We ran DFT-r2SCAN on MgNi2Zn (P4/mmm) and found that its unsigned quadrupole coupling constant (QCC) of Ni is 7.62 MHz, its highest-frequency Ni NQR line is 4.08 MHz, its Zn-site V$_{zz}$ is -0.54 ×10²¹ V/m², its EFG asymmetry (Zn) is 0.00, its unsigned quadrupole coupling constant (QCC) of Zn is 1.59 MHz and its highest-frequency Zn NQR line is 0.476 MHz.
We ran r2SCAN+SOC on Fe2Ni5Pd5 (C2/m) and found that its magnetocrystalline anisotropy K is 0.045 MJ/m³, its magnetic anisotropy energy (MAE) is 0.0061 meV per magnetic atom and its spin magnetization is 0.90 T.
When epsilon-Bi$_{2}$O$_{3}$ (Pccn, No. 56) is calculated with DFT-r2SCAN, the dimensionless Fröhlich coupling strength for electrons is 2.40, the binding energy of the electron polaron is 99 meV, the polaron-renormalized electron effective mass is 0.97 m₀, the valence-band Fröhlich constant is 3.29, the E$_{bind}$ of the hole polaron is 138 meV and the polaron effective mass m$_{p}$* (holes) is 2.7 m₀.
When rhombohedral K$_{4}$Ru(NO$_{2}$)$_{6}$ (R-3, No. 148) is calculated with DFT-r2SCAN, the dimensionless Fröhlich coupling strength for electrons is 11.1, the valence-band Fröhlich constant is 24.0 and the average LO phonon energy is 28 meV.